formula, space group, functional, result
hexagonal Eu3Ba2Si7, P-62m, r²SCAN, stiffness matrix element C11 99.8 GPa; stiffness matrix element C12 33.0 GPa; stiffness matrix element C13 29.4 GPa; stiffness matrix element C33 99.9 GPa; stiffness matrix element C44 33.7 GPa
monoclinic TiZnAs2O6, Cm, r²SCAN, stiffness matrix element C11 180 GPa; stiffness matrix element C12 106 GPa; stiffness matrix element C13 29.8 GPa; stiffness matrix element C22 193 GPa; stiffness matrix element C23 37.0 GPa; stiffness matrix element C33 86.1 GPa
PdSnSe4, C2/m, r²SCAN+rVV10, stiffness matrix element C11 45.6 GPa; stiffness matrix element C12 23.4 GPa; stiffness matrix element C13 21.0 GPa; stiffness matrix element C22 126 GPa; stiffness matrix element C23 37.8 GPa; stiffness matrix element C33 123 GPa
tetragonal ZnLa2Sr, P4/mmm, r²SCAN, stiffness matrix element C11 51.9 GPa; stiffness matrix element C12 22.0 GPa; stiffness matrix element C13 14.9 GPa; stiffness matrix element C33 38.5 GPa; stiffness matrix element C44 15.8 GPa; stiffness matrix element C66 15.2 GPa
AgAlSe2, R-3m, r²SCAN, stiffness matrix element C11 95.3 GPa; stiffness matrix element C12 29.0 GPa; stiffness matrix element C13 30.4 GPa; stiffness matrix element C33 228 GPa; stiffness matrix element C44 1.6 GPa; stiffness matrix element C14 5.3 GPa
monoclinic Au2Cu3La2, C2/m, r²SCAN, stiffness matrix element C46 8.3 GPa
tetragonal In2BaTe4, P4/nbm, r²SCAN+rVV10, stiffness matrix element C11 38.4 GPa; stiffness matrix element C12 14.8 GPa; stiffness matrix element C13 13.8 GPa; stiffness matrix element C33 59.2 GPa; stiffness matrix element C44 13.4 GPa; stiffness matrix element C66 13.9 GPa
triclinic C14H15NO2S, P-1, r²SCAN+rVV10, stiffness matrix element C45 2.1 GPa; stiffness matrix element C46 -0.6 GPa; stiffness matrix element C56 2.1 GPa
tetragonal Fe8Ba6S15, I4/m, r²SCAN, stiffness matrix element C11 81.4 GPa; stiffness matrix element C12 26.1 GPa; stiffness matrix element C13 30.8 GPa; stiffness matrix element C33 78.0 GPa; stiffness matrix element C44 25.7 GPa; stiffness matrix element C66 17.0 GPa
TiNb3O6, R-3, r²SCAN+U, stiffness matrix element C15 -19.3 GPa
SbNSe, P21/c, r²SCAN+rVV10, stiffness matrix element C44 16.9 GPa; stiffness matrix element C55 3.2 GPa; stiffness matrix element C66 1.3 GPa; stiffness matrix element C15 0.8 GPa; stiffness matrix element C25 -2.2 GPa; stiffness matrix element C35 -3.3 GPa
C7H6N2, P21, r²SCAN+rVV10, stiffness matrix element C46 -1.9 GPa
orthorhombic C3H7MnNO6, Pna2_1, r²SCAN+U+rVV10, stiffness matrix element C11 45.0 GPa; stiffness matrix element C12 24.7 GPa; stiffness matrix element C13 22.0 GPa; stiffness matrix element C22 55.5 GPa; stiffness matrix element C23 17.2 GPa; stiffness matrix element C33 44.8 GPa
orthorhombic SnLa2Se, Cmcm, r²SCAN+rVV10, stiffness matrix element C11 101 GPa; stiffness matrix element C12 31.3 GPa; stiffness matrix element C13 61.6 GPa; stiffness matrix element C22 157 GPa; stiffness matrix element C23 22.2 GPa; stiffness matrix element C33 103 GPa
rhombohedral Sn2Ir3Sc2, R3m, r²SCAN, stiffness matrix element C11 278 GPa; stiffness matrix element C12 121 GPa; stiffness matrix element C13 106 GPa; stiffness matrix element C33 261 GPa; stiffness matrix element C44 76.7 GPa; stiffness matrix element C14 -0.2 GPa
Zr8Co2C, C2/m, r²SCAN, stiffness matrix element C11 181 GPa; stiffness matrix element C12 57.4 GPa; stiffness matrix element C13 78.8 GPa; stiffness matrix element C22 211 GPa; stiffness matrix element C23 84.1 GPa; stiffness matrix element C33 152 GPa
monoclinic VTl4F7, C2/m, r²SCAN+U, stiffness matrix element C44 10.0 GPa; stiffness matrix element C55 11.8 GPa; stiffness matrix element C66 6.6 GPa; stiffness matrix element C15 3.1 GPa; stiffness matrix element C25 -0.4 GPa; stiffness matrix element C35 -3.5 GPa
Co3Ir5, Cmmm, r²SCAN, stiffness matrix element C44 206 GPa; stiffness matrix element C55 209 GPa; stiffness matrix element C66 206 GPa
SrNi4Ga6, P-6m2, r²SCAN, stiffness matrix element C11 180 GPa; stiffness matrix element C12 77.9 GPa; stiffness matrix element C13 75.5 GPa; stiffness matrix element C33 196 GPa; stiffness matrix element C44 55.8 GPa
Sc2Rh2Al, Immm, r²SCAN, stiffness matrix element C44 15.8 GPa; stiffness matrix element C55 31.0 GPa; stiffness matrix element C66 51.5 GPa
LiMo2SbO8, C2/c, r²SCAN, stiffness matrix element C46 1.9 GPa
PdPt4Au, P4/mmm, r²SCAN, stiffness matrix element C11 331 GPa; stiffness matrix element C12 172 GPa; stiffness matrix element C13 201 GPa; stiffness matrix element C33 265 GPa; stiffness matrix element C44 55.3 GPa; stiffness matrix element C66 32.1 GPa
orthorhombic AlPd5, Pnma, r²SCAN, stiffness matrix element C11 271 GPa; stiffness matrix element C12 158 GPa; stiffness matrix element C13 105 GPa; stiffness matrix element C22 228 GPa; stiffness matrix element C23 152 GPa; stiffness matrix element C33 274 GPa
tetragonal Ru2BaP2, I4/mmm, r²SCAN, stiffness matrix element C11 212 GPa; stiffness matrix element C12 93.1 GPa; stiffness matrix element C13 57.2 GPa; stiffness matrix element C33 108 GPa; stiffness matrix element C44 34.1 GPa; stiffness matrix element C66 116 GPa
monoclinic VPrO3, P2_1/c, r²SCAN+U, stiffness matrix element C44 95.3 GPa; stiffness matrix element C55 81.3 GPa; stiffness matrix element C66 98.3 GPa; stiffness matrix element C15 -8.1 GPa; stiffness matrix element C25 -2.6 GPa; stiffness matrix element C35 8.4 GPa
Ti3Mo2, R-3m, r²SCAN, stiffness matrix element C11 239 GPa; stiffness matrix element C12 137 GPa; stiffness matrix element C13 105 GPa; stiffness matrix element C33 254 GPa; stiffness matrix element C44 63.8 GPa; stiffness matrix element C14 14.5 GPa
tetragonal SnAg7Sr2, P-4m2, r²SCAN, stiffness matrix element C11 60.7 GPa; stiffness matrix element C12 48.8 GPa; stiffness matrix element C13 59.1 GPa; stiffness matrix element C33 84.4 GPa; stiffness matrix element C44 14.9 GPa; stiffness matrix element C66 14.3 GPa
triclinic Al2ZnSe3S, P1, r²SCAN, stiffness matrix element C44 40.2 GPa; stiffness matrix element C55 40.3 GPa; stiffness matrix element C66 38.9 GPa; stiffness matrix element C14 0.5 GPa; stiffness matrix element C15 -3.3 GPa; stiffness matrix element C16 2.6 GPa
triclinic C12H12Br3N2Sb, P-1, r²SCAN+rVV10, stiffness matrix element C45 0.1 GPa; stiffness matrix element C46 0.9 GPa; stiffness matrix element C56 -0.3 GPa
tetragonal AlAsO4 (aluminium arsenate), I-4, r²SCAN, stiffness matrix element C11 59.2 GPa; stiffness matrix element C12 -14.0 GPa; stiffness matrix element C13 17.8 GPa; stiffness matrix element C33 52.9 GPa; stiffness matrix element C44 16.6 GPa; stiffness matrix element C66 19.3 GPa
CsSiTe3, Cc, r²SCAN+rVV10, stiffness matrix element C11 20.5 GPa; stiffness matrix element C12 11.9 GPa; stiffness matrix element C13 6.0 GPa; stiffness matrix element C22 29.4 GPa; stiffness matrix element C23 8.4 GPa; stiffness matrix element C33 32.1 GPa
Eu3Al2P4, C2/c, r²SCAN, stiffness matrix element C44 29.3 GPa; stiffness matrix element C55 32.9 GPa; stiffness matrix element C66 39.2 GPa; stiffness matrix element C15 -4.7 GPa; stiffness matrix element C25 2.2 GPa; stiffness matrix element C35 13.9 GPa